DFT results

| crystal | space group | case | method | WF [eV] |
|---|---|---|---|---|
| Ag2Cu3 | P4/mmm | (110) face, 7.9 Å thick layer | r²SCAN | 4.38 |